[r2SCAN] Zr3Cu4Si4 (Immm): ΔE_hull = 0.0 meV per atom, cohesive energy = 5.29 eV per atom, density of states at the Fermi level = 0.30 per eV per atom, unrenormalized Sommerfeld coefficient γ_0 = 7.7 mJ/(mol K²), density = 6.37 g/cc
[r2SCAN+rVV10] K2MgZr2Se6 (C2/m): phonon entropy S_ph(50 K) = 51 J/(mol K), phonon entropy S_ph(100 K) = 154 J/(mol K), phonon entropy S_ph(200 K) = 310 J/(mol K), phonon entropy S_ph(298 K) = 414 J/(mol K), phonon entropy S_ph(600 K) = 601 J/(mol K), phonon entropy S_ph(1000 K) = 739 J/(mol K)
[r2SCAN] MnZn13 (C2/m): ΔE_hull = 11 meV per atom, cohesive energy = 1.61 eV per atom, density of states at the Fermi level = 0.21 per eV per atom, unrenormalized Sommerfeld coefficient γ_0 = 7.0 mJ/(mol K²), density = 7.44 g/cc
[r2SCAN] Al-alloyed Ni13In9 (Al site fraction 4/9 on the In sublattice): (V_compound − V_elements)/V_elements = -11.9 %, formation energy = -0.302 eV/atom, ΔE vs. competing phases = 0.080 eV/atom
[r2SCAN+U] FeV2O6 (C2/m): phonon entropy S_ph(50 K) = 9.0 J/(mol K), phonon entropy S_ph(100 K) = 37.8 J/(mol K), phonon entropy S_ph(200 K) = 106.2 J/(mol K), phonon entropy S_ph(298 K) = 164.7 J/(mol K), phonon entropy S_ph(600 K) = 295.2 J/(mol K), phonon entropy S_ph(1000 K) = 403.2 J/(mol K) [measured: FeV2O6 (phase not stated): standard entropy 197 J/(mol K) (298 K)]
[PBEsol+DMFT] FGT (Fe3GeTe2) (P63/mmc): electronic specific-heat coefficient γ = 124.80 mJ/(mol K²)
[PBEsol+DMFT] CoPdAs (Pnma): electronic specific-heat coefficient γ = 2.106 mJ/(mol K²)
[r2SCAN] YNi2Ga3 (P6/mmm): ΔE_hull = 6 meV per atom, cohesive energy = 4.26 eV per atom, density of states at the Fermi level = 0.43 per eV per atom, unrenormalized Sommerfeld coefficient γ_0 = 6.00 mJ/(mol K²), density = 7.48 g/cc
[PBEsol+DMFT] Ni5Cu (P4/mmm): electronic specific-heat coefficient γ = 112.02 mJ/(mol K²)
[r2SCAN] Sc3N2 (R-3m): ΔE_hull = 24 meV per atom, cohesive energy = 6.07 eV per atom, density of states at the Fermi level = 0.51 per eV per atom, unrenormalized Sommerfeld coefficient γ_0 = 6.05 mJ/(mol K²), density = 3.80 g/cc
[PBEsol+DMFT] Sc3Co2Pd (P4/mmm), (110) face, 6.7 Å thick film: electronic specific-heat coefficient γ = 17.982 mJ/(mol K²)
[r2SCAN] LaCuCmO4 (I4mm): ΔE_hull = 2 meV per atom, cohesive energy = 6.08 eV per atom, density of states at the Fermi level = 0.23 per eV per atom, unrenormalized Sommerfeld coefficient γ_0 = 0.66 ×10⁻⁴ k_B/K per atom, density = 8.82 g/cc, total moment μ_tot = 0.00 μB per formula unit
[r2SCAN+U] Ga2VO4 (Imma): C_v(50 K) = 11.2 J/(mol K), C_v(100 K) = 43.4 J/(mol K), C_v(200 K) = 100.1 J/(mol K), C_v(298 K) = 130.9 J/(mol K), C_v(600 K) = 161.7 J/(mol K), C_v(1000 K) = 169.4 J/(mol K)
[r2SCAN] LaRh2Al2 (I4/mmm): ΔE_hull = 65 meV per atom, cohesive energy = 5.32 eV per atom, density of states at the Fermi level = 0.45 per eV per atom, unrenormalized Sommerfeld coefficient γ_0 = 5.35 mJ/(mol K²), density = 6.99 g/cc
[PBEsol+DMFT] hexagonal titanium diboride (TiB2): electronic specific-heat coefficient γ = 1.107 mJ/(mol K²) [measured: Sommerfeld coefficient 1.401 mJ/(mol K²)]
[PBEsol+DMFT] VSb3Rh12 (Im-3m): electronic specific-heat coefficient γ = 21.39 mJ/(mol K²)
[PBEsol+DMFT] Hf3Zr3PtPd (R3): electronic specific-heat coefficient γ = 25.848 mJ/(mol K²)
[r2SCAN] RbFe2S3 (Cmcm): C_v(50 K) = 48.0 J/(mol K), C_v(100 K) = 84.6 J/(mol K), C_v(200 K) = 122.4 J/(mol K), C_v(298 K) = 135.6 J/(mol K), C_v(600 K) = 145.8 J/(mol K), C_v(1000 K) = 148.2 J/(mol K)
[r2SCAN] Nb2WMo (Pmmm): lowest zone-center optical phonon frequency (negative if imaginary) = 160.3 cm^-1, mean coefficient of linear thermal expansion at room temperature = 5.735 ppm/°C, Grüneisen γ(300 K) = 1.713, heat capacity at constant pressure (300 K) = 95.88 J/(mol K), entropy at 298.15 K = 122.80 J/(mol K)
[r2SCAN] K3Si(NO3)F6 (P63/mmc): phonon entropy S_ph(50 K) = 43 J/(mol K), phonon entropy S_ph(100 K) = 123 J/(mol K), phonon entropy S_ph(200 K) = 251 J/(mol K), phonon entropy S_ph(298 K) = 347 J/(mol K), phonon entropy S_ph(600 K) = 550 J/(mol K), phonon entropy S_ph(1000 K) = 715 J/(mol K)
[r2SCAN] FeCoNi4 (P21/m): ΔE_hull = 47 meV per atom, cohesive energy = 4.71 eV per atom, density of states at the Fermi level = 0.99 per eV per atom, unrenormalized Sommerfeld coefficient γ_0 = 14.04 mJ/(mol K²), density = 8.99 g/cc
[PBEsol+DMFT] VFeCoAg (Pmmm): electronic specific-heat coefficient γ = 31.764 mJ/(mol K²)
[r2SCAN] Hf2Fe5SiB2 (P4/mbm): ΔE_hull = 181 meV per atom, cohesive energy = 5.66 eV per atom, density of states at the Fermi level = 0.42 per eV per atom, unrenormalized Sommerfeld coefficient γ_0 = 9.9 mJ/(mol K²), density = 10.12 g/cc, heat of formation with spin-orbit effects included = -0.350 eV per atom
[r2SCAN] La2Pt6SnB (R-3m): ΔE_hull = 61 meV per atom, cohesive energy = 6.06 eV per atom, density of states at the Fermi level = 0.48 per eV per atom, unrenormalized Sommerfeld coefficient γ_0 = 11.3 mJ/(mol K²), density = 13.49 g/cc, heat of formation with spin-orbit effects included = -0.877 eV per atom
[r2SCAN] Hf2AgGa3 (Cm): ΔE_hull = 95 meV per atom, cohesive energy = 4.39 eV per atom, density of states at the Fermi level = 0.35 per eV per atom, unrenormalized Sommerfeld coefficient γ_0 = 4.92 mJ/(mol K²), density = 10.69 g/cc, heat of formation with spin-orbit effects included = -0.372 eV per atom
[r2SCAN] CaCu4P2 (R-3m): ΔE_hull = 38 meV per atom, cohesive energy = 3.97 eV per atom, density of states at the Fermi level = 0.19 per eV per atom, unrenormalized Sommerfeld coefficient γ_0 = 3.08 mJ/(mol K²), density = 5.74 g/cc
[PBEsol+DMFT] TaNi3, (0001) film, about 13 Å thick, with Fe for the outermost Ni: electronic specific-heat coefficient γ = 32.912 mJ/(mol K²)
[PBEsol+DMFT] La2CoCuGe2 (P-6m2): electronic specific-heat coefficient γ = 15.426 mJ/(mol K²)
[PBEsol+DMFT] CaCo2P2, thin film exposing the (100) face, approximately 8 Å thick, indexed in the ordered unit cell, with Mg on the outermost Ca sites: electronic specific-heat coefficient γ = 12.465 mJ/(mol K²)
[r2SCAN] tetragonal BaNi2As2 (I4/mmm): C_v(50 K) = 49.0 J/(mol K), C_v(100 K) = 87.5 J/(mol K), C_v(200 K) = 112.5 J/(mol K), C_v(298 K) = 119.0 J/(mol K), C_v(600 K) = 123.0 J/(mol K), C_v(1000 K) = 124.0 J/(mol K)
[PBEsol+DMFT] ZrV4W (F-43m), 6 GPa: electronic specific-heat coefficient γ = 29.958 mJ/(mol K²)
[r2SCAN] Ca2Cu5Au5 (Pmmm): ΔE_hull = 28 meV per atom, cohesive energy = 3.76 eV per atom, density of states at the Fermi level = 0.34 per eV per atom, unrenormalized Sommerfeld coefficient γ_0 = 9.7 mJ/(mol K²), density = 10.9 g/cc, heat of formation with spin-orbit effects included = -0.382 eV per atom